Computed values

## W6Mo (C2/m)
PET-OMAD-S (machine-learned potential) results
volume of the conventional unit cell (Z = 2): 219.2 Å³

## BaMnTe2 (P4/nmm)
r²SCAN+rVV10 results
volume of the unit cell: 270.6 Å³
number of formula units Z: 2

## Ag2NiSn (Pm)
DFT (LDA) results
volume of the conventional unit cell: 127.4 Å³
number of formula units Z: 2
volume per atom: 15.92 Å³

## Pd2InGa2 (P-3m1)
DFT-r2SCAN results
cell volume: 88.85 Å³
number of formula units Z: 1